First-principles data

## SnW₂P [P4mm]
r²SCAN+rVV10 results
cell volume V (Z = 1): 65.43 Å³

## TaTi3Co12 [Immm]
PET-OMat-S (machine-learned potential) results
cell volume V: 377.6 Å³
number of formula units Z: 2

## Zr₇N₈ [P1̄]
r2SCAN results
cell volume V (Z = 1): 189.8 Å³

## PtCu5In4 [P3m1]
PBEsol results
cell volume V: 168.7 Å³
number of formula units Z: 1
volume per atom: 16.87 Å³